DFT results

Formula & Theory & Ideal work of separation (W$_{sep}$) [J m-2] & Shortest interatomic distance across the interface [Å] & Interface dipole [eV] \\
\hline
P-3m1 SrZn2As2(0001) on Pca21 ZrO2(100) & r²SCAN+rVV10 & 0.870 & 2.00 & 0.505 \\